Simulation summary

Zn3Ge3P4F4 (Imm2)
functional: PET-OMAD-S (machine-learned potential)
unit cell volume (28 atoms): 487.4 Å³

Hf7Ti(CN2)4N8 (P3m1)
functional: r2SCANh
cell volume V: 339.4 Å³
number of formula units Z: 1

La4Cu3Al (Pmm2)
functional: DFT-r2SCAN
unit cell volume (8 atoms): 208.0 Å³

Ag2CdSiSe2S2 (Pc)
functional: DFT-r2SCAN
cell volume V (16 atoms): 382.7 Å³

CaLaRh4Ge4 (P4/mmm)
functional: DFT-HSE06
unit-cell volume: 181.2 Å³
number of atoms in the cell: 10
volume per atom: 18.12 Å³

ZrGeSi2O8 (C2/m)
functional: PET-OMat-S (machine-learned potential)
unit cell volume: 231.9 Å³
number of formula units Z: 2
volume per atom: 9.662 Å³

Zn4Te3O (Cm)
functional: MACE-MPA-0 (machine-learned potential)
volume of the conventional unit cell (Z = 2): 414.9 Å³
volume per atom: 25.93 Å³

Sr3HfTi2O9 (P4/mmm)
functional: MACE-MPA-0 (machine-learned potential)
cell volume V (15 atoms): 194.2 Å³

Sc3In3Sn2GeAl3 (P-1)
functional: DFT-r2SCAN
conventional cell volume: 247.7 Å³
number of atoms in the cell: 12
volume per atom: 20.64 Å³

Hg4STe3 (P3m1)
functional: DFT-PBEsol
cell volume V (8 atoms): 257.1 Å³

Rb2AgAu3I8 (C2/c)
functional: r2SCAN+rVV10
unit cell volume: 2025 Å³
number of atoms in the cell: 56

Sc6Ni7Al16 (Fm-3m)
functional: DFT-PBE
conventional cell volume (Z = 4): 1772 Å³
volume per atom: 15.28 Å³

zinc-blende MgSe (F-43m)
functional: r2SCAN+rVV10
volume of the conventional unit cell (Z = 4): 208.3 Å³

PdAlTe4 (C2/m)
functional: DFT-HSE06
unit-cell volume (Z = 2): 309.8 Å³
volume per atom: 25.82 Å³

CdHg3Te4 (I-42m)
functional: SevenNet-0 (machine-learned potential)
conventional cell volume: 589.6 Å³
number of formula units Z: 2

Zr2SnSe3Te3 (P3m1)
functional: r2SCAN+rVV10
volume of the unit cell (Z = 1): 260.7 Å³